First-principles data

compound; symmetry; case; functional; result
BaGdAuSe2S; Cmcm; -; r2SCAN+rVV10; "barium electric field gradient (Vzz) -0.37 ×10²¹ V/m²; magnitude of CQ(Ba) 2.13 MHz; highest ν_NQR(Ba) 1.15 MHz; gadolinium electric field gradient (Vzz) 4.84 ×10²¹ V/m²; EFG asymmetry parameter η at the Gd site 0.74"
hexagonal CaY4Si3O13; No. 173; at 300 K; r2SCAN; "κL along a in a single 100 nm grain 1.3 W/(m K); intragrain lattice thermal conductivity along b for a grain size of 100 nm 1.3 W/(m K); c-axis lattice thermal conductivity of a single 100 nm grain 1.5 W/(m K)"